{"formula": "Pd7Se2", "sg": "P21/c", "case": "single gallium impurity atom", "xc": "DFT (r2SCAN)", "remark": "it replaces Se; with a chemical potential of -0.8 eV for the replaced atom", "heat of solution from its element [eV]": -1.78}
{"formula": "A15 W", "case": "single zirconium impurity atom", "xc": "DFT (r2SCAN)", "remark": "it replaces W", "heat of solution from its element [eV]": 0.51, "change of volume [Å³ per solute atom]": 4.4}